First-principles data

Q: What does derived from HSE06, and from the Bethe-Salpeter equation (on r²SCAN's bands, from G0W0's gap), with any spin-orbit correction give for sodium neodymium bromide (Na3NdBr6) in R-3, no. 148 (gap: G0W0)?
A: The optical gap (first bright exciton, SOC-corrected) is 5.76 eV.